Simulation summary

compound	symmetry	system	method	E<sub>coh</sub> [eV atom⁻¹]	expt.
Sr<sub>2</sub>CuO<sub>2</sub>Cl<sub>2</sub>	No. 139	-	r²SCAN	4.63	-
Na<sub>3</sub>Li(SO<sub>4</sub>)<sub>2</sub>·6H<sub>2</sub>O	No. 161	-	r²SCAN	3.90	-
Mn<sub>3</sub>O<sub>4</sub>	No. 141	structure from r2SCAN with a Hubbard U correction	RPA	4.51	cohesive energy = 3226.6 kJ/mol (298 K)